[r2SCAN] potassamide [P2₁/m, #11]: conventional cell volume = 104.9 Å³, number of atoms in the cell = 8, volume per atom = 13.11 Å³
[r²SCAN+rVV10] Ge₂SeTe [Cm, #8]: conventional cell volume = 208.6 Å³, number of formula units Z = 2, volume per atom = 26.07 Å³
[PBEsol] Mo3C2 [P63/mmc]: conventional cell volume = 118.9 Å³, number of atoms in the cell = 10
[PBEsol] MgCd₂Zn₂O₅ [F222, #22]: conventional cell volume (40 atoms) = 538.7 Å³
[PET-OMat-S (machine-learned potential)] CuAu-ordered Ga₀.₅Al₀.₅N [P4̄m2, #115]: conventional cell volume = 44.76 Å³, number of atoms in the cell = 4
[r2SCAN] Ba₂CaRuSe₆ [I4/m, #87]: conventional cell volume (20 atoms) = 553.2 Å³
[PW91] sodium bromide [Pm3̄m, #221]: conventional cell volume = 50.66 Å³, number of atoms in the cell = 2
[HISS] CuCdInS₃ [Cm, #8]: conventional cell volume = 269.9 Å³, number of formula units Z = 2